SrCaYRuO6 (Pc) by DFT (r2SCAN) => constant-volume heat capacity (Cv, 50 K) 31 J/(mol K), constant-volume heat capacity (Cv, 100 K) 89 J/(mol K), constant-volume heat capacity (Cv, 200 K) 165 J/(mol K), constant-volume heat capacity (Cv, 298 K) 201 J/(mol K), constant-volume heat capacity (Cv, 600 K) 235 J/(mol K), constant-volume heat capacity (Cv, 1000 K) 244 J/(mol K)
Ag3GeP7 (P2_1/m, no. 11) by DFT (r2SCAN) => constant-volume heat capacity (Cv, 50 K) 68 J/(mol K), constant-volume heat capacity (Cv, 100 K) 135 J/(mol K), constant-volume heat capacity (Cv, 200 K) 210 J/(mol K), constant-volume heat capacity (Cv, 298 K) 240 J/(mol K), constant-volume heat capacity (Cv, 600 K) 265 J/(mol K), constant-volume heat capacity (Cv, 1000 K) 271 J/(mol K)
La2O4 (C2/m, no. 12) by DFT (r2SCAN) => constant-volume heat capacity (Cv, 50 K) 21.6 J/(mol K), constant-volume heat capacity (Cv, 100 K) 60.6 J/(mol K), constant-volume heat capacity (Cv, 200 K) 106.8 J/(mol K), constant-volume heat capacity (Cv, 298 K) 124.8 J/(mol K), constant-volume heat capacity (Cv, 600 K) 142.2 J/(mol K), constant-volume heat capacity (Cv, 1000 K) 147.0 J/(mol K)
In2SnSe (I-42d) by r2SCAN+rVV10 => constant-volume heat capacity (Cv, 50 K) 47.2 J/(mol K), constant-volume heat capacity (Cv, 100 K) 77.2 J/(mol K), constant-volume heat capacity (Cv, 200 K) 92.8 J/(mol K), constant-volume heat capacity (Cv, 298 K) 96.4 J/(mol K), constant-volume heat capacity (Cv, 600 K) 98.8 J/(mol K), constant-volume heat capacity (Cv, 1000 K) 99.6 J/(mol K)
ZnNiScO4 (C2/c) by r2SCAN+U => constant-volume heat capacity (Cv, 50 K) 14.0 J/(mol K), constant-volume heat capacity (Cv, 100 K) 46.9 J/(mol K), constant-volume heat capacity (Cv, 200 K) 102.9 J/(mol K), constant-volume heat capacity (Cv, 298 K) 133.0 J/(mol K), constant-volume heat capacity (Cv, 600 K) 162.4 J/(mol K), constant-volume heat capacity (Cv, 1000 K) 170.1 J/(mol K)
Cd2HgTe3 (Cc, no. 9) by r2SCAN+rVV10 => constant-volume heat capacity (Cv, 50 K) 84.0 J/(mol K), constant-volume heat capacity (Cv, 100 K) 124.8 J/(mol K), constant-volume heat capacity (Cv, 200 K) 142.2 J/(mol K), constant-volume heat capacity (Cv, 298 K) 146.4 J/(mol K), constant-volume heat capacity (Cv, 600 K) 148.8 J/(mol K), constant-volume heat capacity (Cv, 1000 K) 149.4 J/(mol K)
CdMg2O3 (Cc, no. 9) by DFT (r2SCAN) => constant-volume heat capacity (Cv, 50 K) 18.0 J/(mol K), constant-volume heat capacity (Cv, 100 K) 43.2 J/(mol K), constant-volume heat capacity (Cv, 200 K) 88.8 J/(mol K), constant-volume heat capacity (Cv, 298 K) 114.6 J/(mol K), constant-volume heat capacity (Cv, 600 K) 139.2 J/(mol K), constant-volume heat capacity (Cv, 1000 K) 145.8 J/(mol K)
RuLiCs2Cl6 (P-3m1, no. 164) by r2SCAN+rVV10 => constant-volume heat capacity (Cv, 50 K) 91 J/(mol K), constant-volume heat capacity (Cv, 100 K) 163 J/(mol K), constant-volume heat capacity (Cv, 200 K) 218 J/(mol K), constant-volume heat capacity (Cv, 298 K) 234 J/(mol K), constant-volume heat capacity (Cv, 600 K) 245 J/(mol K), constant-volume heat capacity (Cv, 1000 K) 248 J/(mol K)
Nb2PS10 (P2_12_12, no. 18) by r2SCAN+rVV10 => constant-volume heat capacity (Cv, 50 K) 55 J/(mol K), constant-volume heat capacity (Cv, 100 K) 134 J/(mol K), constant-volume heat capacity (Cv, 200 K) 231 J/(mol K), constant-volume heat capacity (Cv, 298 K) 273 J/(mol K), constant-volume heat capacity (Cv, 600 K) 309 J/(mol K), constant-volume heat capacity (Cv, 1000 K) 318 J/(mol K)
Rb3BP2 (C2/c) by r2SCAN+rVV10 => constant-volume heat capacity (Cv, 50 K) 72.6 J/(mol K), constant-volume heat capacity (Cv, 100 K) 103.8 J/(mol K), constant-volume heat capacity (Cv, 200 K) 124.8 J/(mol K), constant-volume heat capacity (Cv, 298 K) 133.2 J/(mol K), constant-volume heat capacity (Cv, 600 K) 143.4 J/(mol K), constant-volume heat capacity (Cv, 1000 K) 147.0 J/(mol K)
ScYOSe2 (P4/nmm, no. 129) by DFT (r2SCAN) => constant-volume heat capacity (Cv, 50 K) 33.0 J/(mol K), constant-volume heat capacity (Cv, 100 K) 69.5 J/(mol K), constant-volume heat capacity (Cv, 200 K) 100.5 J/(mol K), constant-volume heat capacity (Cv, 298 K) 111.5 J/(mol K), constant-volume heat capacity (Cv, 600 K) 121.0 J/(mol K), constant-volume heat capacity (Cv, 1000 K) 123.5 J/(mol K)
VMgY2O6 (P2_1/c, no. 14) by r2SCAN+U => constant-volume heat capacity (Cv, 50 K) 20 J/(mol K), constant-volume heat capacity (Cv, 100 K) 67 J/(mol K), constant-volume heat capacity (Cv, 200 K) 148 J/(mol K), constant-volume heat capacity (Cv, 298 K) 191 J/(mol K), constant-volume heat capacity (Cv, 600 K) 232 J/(mol K), constant-volume heat capacity (Cv, 1000 K) 243 J/(mol K)